Computed values

Calculations on tetragonal HfNbC2 (space group P4/mmm) with DFT (PBEsol) yield a lowest optical phonon at the zone centre (negative if imaginary) of 193.1 cm⁻¹, a resistivity from phonons at 300 K (in the basal plane) of 21.63 μΩ cm, a resistivity from phonons at 300 K (along c) of 14.68 μΩ cm, an electron-phonon coupling constant λ of 0.613 and an electrons' mean free path at 300 K of 5.902 nm.
With r2SCAN+rVV10, we obtain for monoclinic CsVCl2F (space group C2/m) a density of 3.77 g/cm³, an energy above competing phases of 21 meV/atom and a cohesive energy of 4.26 eV/atom.
Calculations on orthorhombic HC(NH2)2SnBr3 (space group Amm2) with r2SCAN+rVV10 yield a density of 3.22 g/cm³, an energy above competing phases of 75 meV/atom and a cohesive energy of 3.56 eV/atom.
Calculations on hexagonal Zr2As (space group P63/mmc) with DFT (r2SCAN) yield a density of 6.40 g/cm³, an energy above competing phases of 317 meV/atom, a cohesive energy of 5.48 eV/atom and a states at Fermi level of 0.91 per eV per atom.
Calculations on trigonal Mn5Fe4Si3 (space group P-3m1) (double counting: fixed, kelvin: 600) with PBEsol+DMFT at 600 K with a fixed double counting, paramagnetic yield a paramagnet's gap by DMFT of 0.0 eV, a paramagnet's largest lasting local moment along one axis by DMFT of 2.7 μB and a largest instantaneous local moment along one axis by DMFT of 3.04 μB.
Calculations on tetragonal Ta2Ru (space group P42/mnm) with DFT (PBEsol) yield a net moment of 0.00 μB per atom.
When TiAl (tetragonal P4/mmm) is measured, a = 2.831, c = 4.067 Å (phase in multiphase Ta-doped Ti-Al alloy, XRD Rietveld refinement). When TiAl (γ, L1_0, P4/mmm) at ambient pressure is measured, the density is 3.837 g/cm³. Calculations on γ-titanium aluminide (pressurized to 15 GPa) with DFT (PBEsol) yield a lattice constant a of 2.701 Å, a lattice constant c of 3.904 Å, a density of 4.363 g/cm³, a mean distance to the nearest neighbour of 2.701 Å, a shortest distance from Al to its first shell of neighbours of 2.701 Å and a longest distance from Al to its first shell of neighbours of 2.731 Å.
With r2SCAN+D4, we obtain for rhombohedral LuBiI3Br3 (space group R3) a volume of 39.3 Å³ per atom.
Calculations on B2 AuLu (space group Pm-3m) with PET-OMAD-S (machine-learned potential) yield a shear modulus (Hill average) of 34.34 GPa, a Young's modulus (Hill average) of 92.06 GPa, an elastic constant C11 of 138.5 GPa, an elastic constant C12 of 75.14 GPa, an elastic constant C44 of 36.23 GPa and a Poisson's ratio (Hill average) of 0.341.
With DFT (PBEsol), we obtain for the neutral N vacancy in trigonal ZrWN2 (space group P3) (36-atom supercell, referenced to the pure elements) a defect formation energy of 2.45 eV.
With AMSET in r2SCAN, we obtain for tetragonal Li5Al3Si2P2 (space group P-4m2) (temperature: 300, carriers: holes, doping: 19) a mobility of holes at 300 K by AMSET of 205 cm²/(V s) and a Seebeck coefficient with 10¹⁹ holes per cm³ at 300 K by AMSET of 288 μV/K.
Calculations on MnNi4Be2Bi (space group P4/nmm) with r2SCAN+rVV10 yield an energy of formation of -0.26 eV per atom.